{"compound": "monoclinic ZnIn2I4", "space_group": "P21", "method": "r2SCAN+rVV10", "magnetic moment per formula unit [μB]": 0.00}
{"compound": "CaAgSe2", "space_group": "P21/c", "method": "DFT-r2SCAN", "magnetic moment [μB/formula unit]": 0.00}
{"compound": "triclinic C20H20CoN2O8", "space_group": "P-1", "method": "r2SCAN+rVV10", "total moment μ_tot [μB per formula unit]": 0.00}
{"compound": "monoclinic MnZn6Ga2", "space_group": "C2/m", "method": "DFT-r2SCAN", "total magnetic moment per formula unit [μB]": 0.00}
{"compound": "trigonal rubidium iron molybdate", "space_group": "P-3m1", "method": "DFT-r2SCAN", "remark": "other calculations of this phase find no net moment", "magnetic moment [μB/formula unit]": 5.00}
{"compound": "orthorhombic OsW23N48", "space_group": "C222", "method": "DFT-r2SCAN", "magnetic moment [μB per formula unit]": 0.00}
{"compound": "hexagonal SrHg2", "space_group": "P6/mmm", "method": "DFT-r2SCAN", "magnetic moment per formula unit [μB]": 0.00}
{"compound": "orthorhombic argentic fluoride", "space_group": "Cmce", "method": "DFT-r2SCAN", "net moment [μB/formula unit]": 0.00}